DFT results

[r2SCAN + spin-orbit coupling] Mg2Cd2TeSe3 (C2), holes: Seebeck coefficient α for a doping density of 1e+18/cm³ at 600 K = 654 μV K⁻¹, Seebeck coefficient α for a doping density of 1e+19/cm³ at 600 K = 456 μV K⁻¹, Seebeck coefficient α for a doping density of 1e+20/cm³ at 600 K = 267 μV K⁻¹, Seebeck coefficient α for a doping density of 1e+21/cm³ at 600 K = 114 μV K⁻¹
[r²SCAN] GaRuSbO6 (P42nm): formation energy from the elements = -1.6 eV/atom